Simulation summary

Crystal, Symmetry, Functional, Result
ScZrAuIn, "P4mm, tetragonal", DFT-r2SCAN, interband contribution to ε2 at 0.5 eV 76; interband contribution to ε2 at 0.75 eV 51; interband contribution to ε2 at 1 eV 32; interband contribution to ε2 at 1.25 eV 21; interband contribution to ε2 at 1.5 eV 18; interband contribution to ε2 at 2 eV 14
Ir2FeSi, "P4/mmm, tetragonal", DFT-r2SCAN, interband contribution to ε2 at 3 eV 16; interband contribution to ε2 at 5 eV 9.5
Ta3Nb13, "Amm2, orthorhombic", DFT-r2SCAN, interband contribution to ε2 at 0.5 eV 22; interband contribution to ε2 at 0.75 eV 8.2; interband contribution to ε2 at 1 eV 8.0; interband contribution to ε2 at 1.25 eV 11; interband contribution to ε2 at 1.5 eV 12; interband contribution to ε2 at 2 eV 15
Y2Ga7, "P-3m1, trigonal", DFT-r2SCAN, interband contribution to ε2 at 0.5 eV 106; interband contribution to ε2 at 0.75 eV 77; interband contribution to ε2 at 1 eV 55; interband contribution to ε2 at 1.25 eV 50; interband contribution to ε2 at 1.5 eV 37; interband contribution to ε2 at 2 eV 30
Sc5Mg2Ni2Au, P4/mbm, DFT-r2SCAN, interband contribution to ε2 at 3 eV 9.8; interband contribution to ε2 at 5 eV 8.2
Rh2CrAl, P4/mmm, DFT-r2SCAN, interband contribution to ε2 at 3 eV 15; interband contribution to ε2 at 5 eV 8.2
BaPt2P2, P4/nmm, DFT-r2SCAN, interband contribution to ε2 at 0.5 eV 31; interband contribution to ε2 at 0.75 eV 10; interband contribution to ε2 at 1 eV 6.8; interband contribution to ε2 at 1.25 eV 10; interband contribution to ε2 at 1.5 eV 16; interband contribution to ε2 at 2 eV 12
LaCu4, "I-4m2, tetragonal", DFT-r2SCAN, interband contribution to ε2 at 3 eV 11; interband contribution to ε2 at 5 eV 6.1